Within r2SCAN, against HSE06's band edges, a bismuth atom occupying a silicon lattice site in Cu$_2$ZnSiTe$_2$Se$_2$ (space group C2) is found to have an energy of the defect's acceptor level (E$_{VBM}$ = 0) of 0.79 eV and a depth of the deepest CTL from the closest band edge of 0.56 eV.
Within PBEsol, Cu$_4$MnSe$_4$ (space group I-42m) (pressurized to 4 GPa) (remark: without LO-TO splitting) is found to have an ω$_{max}$(Γ) of 277 cm⁻¹.